## C-type gadolinium sesquioxide
r2SCAN results
density ρ: 7.64 g/cm^3
decomposition energy ΔE_d (compound minus competing phases): -473 meV/atom
crystal binding energy relative to isolated atoms: 7.03 eV atom⁻¹
lab value: density 7.407 g/cm³ (cubic D5_3)